First-principles data

Calculations on monoclinic disodium trisilicate (Na$_2$Si$_3$O$_7$) (P2$_1$/c) with HSE06 yield a calculated band gap of 6.18 eV.